First-principles data

Sr2TiRuO6 (No. 87) was studied in SevenNet-l3i5 (machine-learned potential), where its unit cell volume equals 247.4 Å³, its number of formula units Z equals 2 and its volume per atom equals 12.37 Å³.